According to r²SCAN, TiPd2Au (space group P4/mmm) has a magnitude of the Pd quadrupole coupling constant of 89.1 MHz and a highest ν_NQR(Pd) of 26.7 MHz.
According to r2SCAN+U, LiBaTiF6 (space group C2/c) has a magnitude of the Ba quadrupole coupling constant of 44.4 MHz, a highest ν_NQR(Ba) of 22.7 MHz, an EFG tensor eigenvalue Vzz for Ti of 8.97 ×10²¹ V/m², an EFG asymmetry parameter η at the Ti site of 0.28, a magnitude of the Ti quadrupole coupling constant of 53.6 MHz and a highest ν_NQR(Ti) of 11.4 MHz.
At the r²SCAN level, BaPd2InSn (space group P4/nmm) shows a magnitude of the In quadrupole coupling constant of 10.0 MHz, a highest ν_NQR(In) of 1.67 MHz, an EFG tensor eigenvalue Vzz for Sn of -0.82 ×10²¹ V/m² and an EFG asymmetry parameter η at the Sn site of 0.00.
According to r2SCAN+rVV10, Cs3Np3ZrS8 (space group R-3m) has a magnitude of the Zr quadrupole coupling constant of 4.43 MHz and a highest ν_NQR(Zr) of 1.33 MHz.